Ag2Ge3Te4 (C2/m) by r2SCAN+rVV10 -> calculated E_gap 0.4 eV
Sc3ZrP4 (Pm-3m) by r2SCAN -> K0 114 GPa
Sc-Ti-Fe compound ScTiFe₂ (P4/mmm) by r2SCAN -> enthalpy of formation 0.0 eV per atom
ScRh2Sb (Fm-3m) by r2SCAN -> shortest Rh–Sb bond length 2.78 Å, shortest Sc–Rh bond length 2.78 Å
Rb₂CuV₂O₄(PO₄)₂ (P2₁/c) by r2SCAN and HSE06 -> low-frequency dielectric constant 8
indium gallium aluminum phosphide InGaAlP₃ (Cc), neutral Al vacancy, simulation box of 36 atoms by PBEsol+D3 (remark: doubtful: the moment doesn't fit the electron count, so bands are partly filled on this k-mesh) -> net magnetic moment of the simulation cell (spin only) 0.652 μ_B, largest atomic spin magnetic moment 0.277 μ_B
BaSrCaWO₆ (Cm) by r2SCAN -> formation energy relative to the convex hull 14 meV atom⁻¹, cohesive energy 6.14 eV per atom, calculated density 6.29 g/cm3, formation energy with SOC -3.047 eV per atom
magnesium aluminum hydride MgAlH₅ (C222₁), (011) facet by r2SCAN -> surface formation energy 0.6 J m⁻²
Sr₂Ti₂Sb₂OF₂ (I4/mmm), (001) biaxial strain, ε = -1% by PBEsol -> DOS within ~0.2 eV of EF 0.393 states/eV per atom, strain-induced change in total energy 2.144 meV atom⁻¹, average in-plane stress (tensile positive) -1.666 GPa
Ba7Au4Zn (Cm) by r2SCAN -> calculated Eg^SOC 0.00 eV
KGdP4O12 (C2/c) by r2SCAN -> energy separation to the next conduction band of the same spin 0.00 eV, energy separation to the opposite-spin conduction band minimum 1.16 eV, mh 7.8 m_0, hole density-of-states effective mass 8.9 m_0, effective DOS Nv (T = 300 K) 6.7e+20 per cm³, VB1–VB2 splitting in the spin channel of the VBM 0.00 eV
calcium manganese oxide Ca₂Mn₃O₈ (C2/m) by r2SCAN+U -> mean onsite force constant of the calcium atoms 149 N/m, mean onsite force constant of the manganese atoms 461 N/m, mean onsite force constant of the oxygen atoms 227 N/m